Simulation summary

## strontium zirconium titanium oxide (Sr2ZrTiO6) in #225
DFT-LDA results
cell volume V: 504.7 Å³
number of formula units Z: 4
volume per atom: 12.62 Å³

## Ba2GeO6Zr in #225
r2SCAN meta-GGA results
cell volume V (40 atoms): 528.8 Å³

## 2H-gallium monophosphide
PET-OMAD-S+D3(BJ) (machine-learned potential) results
cell volume V (Z = 2): 78.18 Å³

## L12 YPt3 in Pm-3m
r2SCAN meta-GGA results
cell volume V (4 atoms): 68.74 Å³

## cesium rubidium platinum sulfide (CsRbPt3S4) in #42
MACE-MPA-0+D3(BJ) (machine-learned potential) results
cell volume V: 872.4 Å³
number of atoms in the cell: 36

## Ni2CuAl4 in R-3m
DFT (PBEsol) results
cell volume V (hexagonal axes, 21 atoms): 278.7 Å³

## actinium indium nitride (Ac2InN3) in #62
r2SCAN meta-GGA results
cell volume V: 431.0 Å³
number of atoms in the cell: 24

## intermetallic Zr2Co2In in #127
PET-OMat-S (machine-learned potential) results
cell volume V (Z = 2): 170.9 Å³

## Cd3MgSTe3 in #8
DFT (PBEsol) results
cell volume V: 499.0 Å³
number of formula units Z: 2
volume per atom: 31.19 Å³

## CoNi4PdPt2Si4 in #25
PET-OMAD-S (machine-learned potential) results
cell volume V (Z = 1): 144.8 Å³
volume per atom: 12.06 Å³

## palladium titanium telluride (PdTi2Te4) in #12
r2SCAN meta-GGA results
cell volume V (Z = 2): 343.2 Å³

## sodium copper palladium fluoride (NaCuPd2F8) in #2
r2SCAN meta-GGA results
cell volume V (12 atoms): 155.5 Å³
volume per atom: 12.96 Å³

## intermetallic MgYAlPb2 in #156
vdW-DF3-opt1 results
cell volume V: 134.5 Å³
number of atoms in the cell: 5

## BBi2Pd6 in #225
r2SCAN meta-GGA results
cell volume V: 597.9 Å³
number of atoms in the cell: 36
volume per atom: 16.61 Å³

## rutile nickelous fluoride in #136
r2SCAN meta-GGA results
cell volume V (Z = 2): 66.18 Å³

## zirconium tungsten carbide (Zr2WC2) in #127
vdW-DF3-opt1 results
cell volume V (Z = 2): 127.9 Å³